Simulation summary

r2SCAN meta-GGA predicts that Al4Zn4Ag3 in P-1, triclinic has a reflectance (450 nm) of 73 %, a reflectance (550 nm) of 79 %, a reflectance (633 nm) of 83 % and a reflectance (650 nm) of 83 %. r2SCAN + SOC predicts that conduction-band electrons in orthorhombic Cu3AsS4 (remark: The undoped crystal's own electrons and holes change the coefficient by 10 μV/K or more up to 10¹⁸ per cm³ at 300 K, up to 10¹⁹ at 600 K and up to 10²⁰ at 900 K, and the second set's often at heavier doping and lower temperature too. Those values hang on the gap, and on giving electrons and holes the same relaxation time. r2SCAN usually makes a gap too narrow. HSE06 gives these bands a gap of 0.94 eV) has a Seebeck coefficient at 900 K (doping 1e+18 per cm³) of -34 μV/K, a Seebeck coefficient at 900 K (doping 1e+19 per cm³) of -56 μV/K, a Seebeck coefficient at 900 K (doping 1e+20 per cm³) of -183 μV/K and a Seebeck coefficient at 900 K (doping 1e+21 per cm³) of -128 μV/K. r2SCAN meta-GGA gives Rh7Sb in Fm-3m, cubic a states at the Fermi level per eV per atom of its element (Rh 4d) of 1.08, a states at the Fermi level per eV per atom of its element (Sb 5s) of 0.14 and a states at the Fermi level per eV per atom of its element (Sb 5p) of 0.069. r2SCAN meta-GGA gives Sc2YCaSe4 in P2/m, monoclinic a mean Bader basin volume (Ca) of 13.2 Å³, a mean Bader basin volume (Y) of 16.1 Å³, a mean Bader basin volume (Sc) of 11.9 Å³ and a mean Bader basin volume (Se) of 31.6 Å³. r2SCAN with HSE06 band edges gives a N-on-O substitution (NO) in cubic scandium sesquioxide (remark: further charges may be stable) an emission width at 300 K (electron capture at charge 0) of 0.68 eV. r2SCAN+rVV10 gives CdK4P2 in R-3m, rhombohedral an electron mass (in the ab plane) of 0.33 m_e and an electron mass (along c) of 0.25 m_e. DFT (PBEsol) predicts that SrLiP in R-3m, rhombohedral has a mean electron effective mass of 0.24 m_e. In the lab, InF3 (hexagonal, R-3c) shows a density of 4.39 g/cm³ (298 K). r2SCAN meta-GGA predicts that indium trifluoride in Pnma, orthorhombic has a shear modulus of 22.2 GPa, a Young's modulus of 47.6 GPa, a Poisson ratio of 0.07, a density of 4.61 g/cm³, a hydrostatic bulk modulus of 17.1 GPa and a universal anisotropy index of 4.0. r2SCAN meta-GGA gives CdHg2K3F9 in P-3m1, trigonal an electron density of states mass of 0.44 m_e, an effective density of conduction states at 300 K of 7.3e+18 per cm³, a distance to the next conduction band of 2.67 eV, a hole mass of 1.0 m_e, a hole density of states mass of 6.7 m_e and an effective density of valence states at 300 K of 4.3e+20 per cm³. rVV10 gives a sheet of ErHCl a work function of 4.5 eV. r2SCAN+U predicts that NiZnO2 in R-3m, rhombohedral has a field gradient Vzz (Zn) of -0.111 ×10²¹ V/m², a field gradient's asymmetry (Zn) of 0.00, a quadrupole coupling size (Zn) of 0.326 MHz, a highest NQR line (Zn) of 0.098 MHz, a field gradient Vzz (Ni) of 0.072 ×10²¹ V/m² and a field gradient's asymmetry (Ni) of 0.00. r2SCAN meta-GGA predicts that AlLiSi4O10 petalite has a bulk over shear modulus of 1.20, a longitudinal sound speed of 6.87 km/s, a transverse sound speed of 4.31 km/s, a mean sound speed of 4.75 km/s, a Debye temperature of 596 K and a minimum lattice thermal conductivity of 1.5 W/(m K). HSE06 + SOC gives Ge/Al0.8125Ga0.1875As, strained to GaAs (110) a hole barrier from the first layer into the second of 1.132 eV, a calculated first layer's gap of 0.711 eV and a calculated second layer's gap of 1.961 eV. r2SCAN+U gives Cu28LuLa3O48 in Fm-3, cubic a net magnetic moment of 0.0 μB/atom. PET-MAD-S 1.6 (machine-learned potential) predicts that Na3Fr2Br2Cl3 in Cm, monoclinic has a shear modulus (Hill average) of 6.39 GPa, a Young's modulus (Hill average) of 17.04 GPa, a highest zone-centre vibration of the computed cell of 181.0 cm⁻¹, an energy of mixing from Fr2Na3Br5 and Fr2Na3Cl5 in the C2/m structure of 1.697 meV/atom, a Poisson's ratio (Hill average) of 0.333 and a longitudinal speed of sound in a polycrystal of 2.559 km/s. r2SCAN meta-GGA gives SnPd3 in Pmmn, orthorhombic a colour CIELAB (L*) of 80, a colour CIELAB (a*) of 1, a colour CIELAB (b*) of 4 and a colour CIELAB (C*) of 4. r2SCAN meta-GGA gives Hf4AlC2Bi in P-6m2, hexagonal a mean interband ε2 from 800 to 2500 nm of 35. r2SCAN meta-GGA predicts that CuRh2Hf3 in P4/mmm, tetragonal has a unscreened plasma energy of free electrons of 4.70 eV, a least unscreened plasma energy over polarisations of 2.50 eV, a lowest plasmon of 12.61 eV, a plasmonic quality −ε1/ε2 at 633 nm of 0.59, a sunlight absorbed by an opaque piece of 38 % and a daylight through a 10 nm film of 41 %. r2SCAN+rVV10 predicts that amorphous Si24.1La11.1B1.9O53.5N9.4 (remark: a learned potential made the glass) has a mean Born charge (B) of 2.13 e, a mean Born charge (La) of 3.97 e, a mean Born charge (N) of -2.26 e, a mean Born charge (O) of -1.97 e and a mean Born charge (Si) of 3.23 e. DFT (PBEsol) predicts that a (100) film of RuAl8 (about 13 Å thick ({110} on the underlying cubic axes)) has a calculated band gap of 0.0 eV. r2SCAN meta-GGA predicts that Mo2O11P2 in Fmm2, orthorhombic has a calculated least direct gap of 1.93 eV and a calculated band gap with spin-orbit coupling of 1.86 eV. r2SCAN meta-GGA gives GaHg2CuS4 in I-4, tetragonal a mean Bader charge (Cu) of 0.55 e, a mean Bader charge (Hg) of 0.58 e, a mean Bader charge (Ga) of 1.30 e and a mean Bader charge (S) of -0.76 e. r2SCAN+rVV10 gives Pa2CsBr8 in P-1, triclinic a volume of 40 Å³/atom. r2SCAN meta-GGA predicts that Au3SrSi in I4mm, tetragonal has a bulk modulus of 91 GPa. r2SCAN meta-GGA gives GaPt4Sr2Sb3 in P-4m2, tetragonal a states at the Fermi level per eV per atom of its element (Sr 4d) of 0.46, a states at the Fermi level per eV per atom of its element (Pt 5d) of 0.36, a states at the Fermi level per eV per atom of its element (Ga 4s) of 0.083, a states at the Fermi level per eV per atom of its element (Ga 4p) of 0.51, a states at the Fermi level per eV per atom of its element (Sb 5s) of 0.053 and a states at the Fermi level per eV per atom of its element (Sb 5p) of 0.46. HSE06 hybrid DFT gives Tl2CrF5 in P4/mmm a calculated least direct gap of 4.72 eV and a calculated band gap with spin-orbit coupling of 4.17 eV. r2SCAN meta-GGA predicts that MAB phase manganese aluminium boride has an interband ε2 (0.5 eV) of 57, an interband ε2 (0.75 eV) of 32, an interband ε2 (1 eV) of 26, an interband ε2 (1.25 eV) of 19, an interband ε2 (1.5 eV) of 17 and an interband ε2 (2 eV) of 16. r2SCAN meta-GGA predicts that Sc4Ni2PtCu in R-3m has a states at the Fermi level of 0.55 per eV per atom. r2SCAN+rVV10 predicts that La2AgInSe5 in Cmc21 has an electron mass (along a) of 0.26 m_e, an electron mass (along c) of 0.36 m_e and an electron mass (along b) of 0.50 m_e. PET-OMAD-S (machine-learned potential) predicts that TaSi3Ge4 in R3m has a lowest optical phonon at the zone centre (negative if imaginary) of 39.70 cm⁻¹. r2SCAN meta-GGA gives Hg4As2O7 in Pnma an electron density of states mass of 0.32 m_e, an effective density of conduction states at 300 K of 4.5e+18 per cm³, a distance to the next conduction band of 0.30 eV, a hole mass of 0.86 m_e, a hole density of states mass of 1.1 m_e and an effective density of valence states at 300 K of 2.7e+19 per cm³. r2SCAN meta-GGA gives Ti5CrIr4 in P4/mmm a plasma frequency of 4.19 eV, a rms Fermi velocity of 3.42 ×10⁵ m/s, a resistivity times mean free path of 10.0 ×10⁻¹⁶ Ω m², a lowest plasma frequency of 1.58 eV, a highest plasma frequency of 5.01 eV and a resistivity times mean free path along best axis of 7.08 ×10⁻¹⁶ Ω m².